Calculated properties

1. C7H9ClN4O4S in P-1, #2: r2SCAN+rVV10 Bader partial charge averaged over C sites 0.36 e, Bader partial charge averaged over H sites 0.30 e, Bader partial charge averaged over O sites -1.05 e, Bader partial charge averaged over N sites -1.05 e, Bader partial charge averaged over S sites -0.05 e, Bader partial charge averaged over Cl sites 3.30 e
2. Rh2InAl in P4/mmm, #123: r²SCAN Bader partial charge averaged over Rh sites -1.35 e, Bader partial charge averaged over In sites 0.64 e, Bader partial charge averaged over Al sites 2.05 e